SevenNet-0 (machine-learned potential) run on CaAgOF (P4/nmm) finished: cell volume = 116.1 Å³, number of formula units Z = 2
r2SCAN+U run on SrEuNbVO6 (P1) finished: cell volume = 123.8 Å³, number of atoms in the cell = 10
GGA-PBEsol run on Ba2LaTaO6 (C2/m) finished: cell volume (20 atoms) = 316.9 Å³, volume per atom = 15.84 Å³
GGA-PBEsol run on Mo2ZnC (R-3m) finished: cell volume (hexagonal axes, Z = 3) = 156.5 Å³
PET-OMAD-S (machine-learned potential) run on brizziite (NaSbO3) finished: cell volume (hexagonal axes, Z = 6) = 397.5 Å³, volume per atom = 13.25 Å³
PBE+D3(BJ) run on AlBN2 (P3m1) finished: cell volume (Z = 4) = 143.1 Å³
PET-MAD-S 1.6 (machine-learned potential) run on TaWN (P3m1) finished: cell volume (Z = 1) = 38.33 Å³
vdW-DF-cx run on PbHg2SSe2 (P3m1) finished: cell volume (6 atoms) = 145.6 Å³, volume per atom = 24.26 Å³
PET-OMAD-S (machine-learned potential) run on In4SbBi3 (I4mm) finished: cell volume = 459.0 Å³, number of atoms in the cell = 16
r²SCAN run on Ga2PN (P4/mmm) finished: cell volume = 53.29 Å³, number of atoms in the cell = 4
HSE06 run on Hf6AlGaN (P3m1) finished: cell volume = 166.7 Å³, number of atoms in the cell = 9
GGA-PBEsol run on VWO5 (C2/c) finished: cell volume = 406.4 Å³, number of formula units Z = 4
r2SCAN-L run on SnSiO3 (R-3) finished: cell volume (hexagonal axes, Z = 6) = 422.3 Å³
r²SCAN run on Fe4Co8Al3P (R-3m) finished: cell volume (hexagonal axes, Z = 3) = 540.0 Å³, volume per atom = 11.25 Å³
r2SCAN+rVV10 run on C24H19NO5S (P1) finished: cell volume = 478.5 Å³, number of atoms in the cell = 50
r2SCAN+rVV10 run on YHfSnN3 (P3m1) finished: cell volume (6 atoms) = 88.86 Å³, volume per atom = 14.81 Å³
PET-OMAD-S (machine-learned potential) run on AuCu2 (P-3m1) finished: cell volume (Z = 1) = 40.79 Å³
TPSS run on Sr2TiSnO6 (P4/mmm) finished: cell volume = 129.0 Å³, number of atoms in the cell = 10
PET-MAD-S 1.6 (machine-learned potential) run on NaHg2InS4 (Cm) finished: cell volume = 423.5 Å³, number of atoms in the cell = 16
GGA-PBEsol run on TiNb (I4/mmm) finished: cell volume (Z = 8) = 271.8 Å³
r²SCAN run on BeSiB (F-43m) finished: cell volume = 117.3 Å³, number of formula units Z = 4
r²SCAN run on Sr2Rh (Fm-3m) finished: cell volume = 387.1 Å³, number of formula units Z = 4, volume per atom = 32.26 Å³
GGA-PBEsol run on MgHg4S4Te (I-4m2) finished: cell volume (20 atoms) = 529.8 Å³, volume per atom = 26.49 Å³
r²SCAN run on YCoIn2 (Cmcm) finished: cell volume = 327.9 Å³, number of atoms in the cell = 16